Within r2SCAN, InBi (space group No. 216) is found to have a unit cell volume (8 atoms) of 308.5 Å³.